Within PET-OMat-S (machine-learned potential), orthorhombic RuBaN3 (space group No. 26) is found to have a cell volume V of 196.0 Å³ and a number of atoms in the cell of 10.
rhombohedral B4PAsSb2 (space group No. 160) was studied in r²SCAN, where its unit-cell volume (hexagonal axes) equals 368.6 Å³, its number of formula units Z equals 3 and its volume per atom equals 15.36 Å³.
monoclinic MnTi6Ge (space group No. 11) was studied in r²SCAN, where its cell volume (Z = 2) equals 262.9 Å³.
trigonal Zr3STe5 (space group No. 156) was studied in BEEF-vdW, where its unit cell volume equals 280.6 Å³ and its number of formula units Z equals 1.
Within MACE-MPA-0 (machine-learned potential), RbCuCl3 (space group I4/mmm) is found to have a unit-cell volume (20 atoms) of 520.1 Å³.
Within PET-OMAD-S (machine-learned potential), tetragonal germanium dioxide (GeO2) (space group No. 141) is found to have a unit cell volume of 125.8 Å³ and a number of formula units Z of 4.
Within r²SCAN, Ca3Zn2O5 (space group Pmn21) is found to have a unit cell volume (Z = 8) of 1040 Å³.
Bi (space group Im-3m) was studied in SevenNet-0 (machine-learned potential), where its unit cell volume equals 63.58 Å³ and its number of atoms in the cell equals 2.
triclinic CoTaSi2 (space group No. 1) was studied in r²SCAN, where its conventional cell volume equals 770.4 Å³ and its number of formula units Z equals 15.
Within r²SCAN, orthorhombic Pb2Au5Ca (space group No. 71) is found to have a volume of the unit cell (16 atoms) of 373.8 Å³.
Within PET-MAD-S 1.6 (machine-learned potential), tetragonal CdAgNaGeSe4 (space group No. 82) is found to have a unit cell volume (Z = 2) of 437.2 Å³.
trigonal SnScCsCl6 (space group No. 149) was studied in r2SCAN+rVV10, where its unit cell volume equals 313.7 Å³ and its number of formula units Z equals 1.
Within SCAN, triclinic Ba6Al4B14O33 (space group No. 2) is found to have a conventional cell volume (114 atoms) of 1422 Å³.
Within HSE06, orthorhombic La2MgO4 (space group No. 74) is found to have a volume of the conventional unit cell of 443.7 Å³ and a number of formula units Z of 4.
Within r²SCAN, monoclinic Sn2MgF6 (space group No. 14) is found to have a volume of the unit cell of 293.6 Å³ and a number of atoms in the cell of 18.
Within PBEsol, tetragonal V4Zr4SiGe3 (space group No. 107) is found to have a unit cell volume (24 atoms) of 391.6 Å³.